Calculated properties

Compound & Space group & Method & Remark & Result \\
\hline
ordered In₀.₅Ga₀.₅Sb₀.₅As₀.₅ & R3m, #160 & r²SCAN & - & unit cell volume (hexagonal axes) 347.4 Å³; number of atoms in the cell 12; volume per atom 28.95 Å³ \\
CoPtPd₂ & I-4m2, #119 & r²SCAN & - & unit cell volume (Z = 2) 113.8 Å³ \\
Ni₆AsP₂ & P-6, #174 & MACE-MPA-0 (machine-learned potential) & - & unit cell volume (9 atoms) 104.0 Å³ \\
Ba₃PtGa₃ & C2/m, #12 & r²SCAN & - & unit cell volume 867.7 Å³; number of formula units Z 4 \\
Hf3Zr2C4N & R3m & GGA-PBEsol & - & unit cell volume (hexagonal axes) 368.3 Å³; number of atoms in the cell 30 \\
Na₃SbS₄ & I-43m, #217 & r2SCAN+rVV10 & - & unit cell volume 360.0 Å³; number of atoms in the cell 16 \\
MoNi₂ & Cmcm, #63 & GGA-PBEsol & - & unit cell volume (12 atoms) 142.6 Å³ \\
La₄Y₂C₃Se₃ & C2/m, #12 & GGA-PBEsol & - & unit cell volume 538.1 Å³; number of formula units Z 2 \\
KNi₄Se₄ & Cmmm, #65 & r2SCAN+rVV10 & - & unit cell volume (Z = 2) 386.6 Å³ \\
L12 Pd₃Au & - & WC & - & unit cell volume 61.47 Å³; number of formula units Z 1 \\
Co₉Si₄B₂ & I-42m, #121 & r²SCAN & - & unit cell volume (30 atoms) 298.5 Å³ \\
L12 TiCo₃ & - & GGA-PBEsol & - & unit cell volume 44.71 Å³; number of atoms in the cell 4 \\
K₂TeI₂Br₂ & Fmmm, #69 & PET-OMAD-S (machine-learned potential) & - & unit cell volume 1047 Å³; number of atoms in the cell 28 \\
NbCr4MoC6 & P-6m2 & PET-OMat-S (machine-learned potential) & - & unit cell volume (Z = 1) 110.3 Å³ \\
Hf4C2TeSe & P-6m2 & GGA-PBEsol & - & unit cell volume (8 atoms) 130.0 Å³ \\
Li₁₈Be₈O₁₇ & C2, #5 & r²SCAN & - & unit cell volume 674.2 Å³; number of formula units Z 2 \\
D024 TiNi₃ & - & r2SCAN0 & - & unit cell volume (Z = 4) 177.4 Å³ \\
MgZr₃Ni₈ & R3m, #160 & r²SCAN & - & unit cell volume (hexagonal axes) 484.6 Å³; number of atoms in the cell 36 \\
SrPdAs & P6₃/mmc, #194 & optB88-vdW & - & unit cell volume 143.8 Å³; number of formula units Z 2 \\
Ti5MoC6 & C2/m & r²SCAN & - & unit cell volume (Z = 2) 243.6 Å³ \\
NiIr & P4/mmm & GGA-PBE & - & unit cell volume (2 atoms) 25.51 Å³ \\
CsAgI₂ & P4/nmm, #129 & HSE & - & unit cell volume (8 atoms) 353.9 Å³; volume per atom 44.24 Å³ \\
MnAu4Ag & P4/mmm & r²SCAN & not the ground state & unit cell volume 103.7 Å³; number of atoms in the cell 6 \\
MgZn₂SeTe₂ & P3m1, #156 & MS-PBEl & - & unit cell volume (6 atoms) 171.5 Å³ \\
Ti₈LiPtCu₂ & C2/m, #12 & r2SCAN+SOC & - & unit cell volume 373.2 Å³; number of atoms in the cell 24; volume per atom 15.55 Å³ \\
Cr2Cu5Ga3 & P4/nmm & r²SCAN & - & unit cell volume 260.0 Å³; number of formula units Z 2 \\
InGa₄AlP₆ & P3m1, #156 & MACE-MPA-0 (machine-learned potential) & - & unit cell volume (12 atoms) 262.7 Å³; volume per atom 21.89 Å³ \\
CdZnPb₂Sb₄ & I-4, #82 & HSE & - & unit cell volume 556.1 Å³; number of formula units Z 2 \\
La₆NiPt₂ & P2₁/c, #14 & r²SCAN & - & unit cell volume (Z = 2) 550.4 Å³ \\
Cu3UO4 & I4/mmm & MACE-MPA-0 (machine-learned potential) & doubtful: it relaxed to a cell whose proportions differ from the given one's by over 8% & unit cell volume (Z = 2) 191.0 Å³; volume per atom 11.94 Å³ \\
AuCu₅ & Pmmn, #59 & GGA-PBEsol & - & unit cell volume (Z = 2) 148.4 Å³ \\
Dy₃Co₆In₅ & Immm, #71 & GGA-PBE & - & unit cell volume (28 atoms) 521.6 Å³; volume per atom 18.63 Å³ \\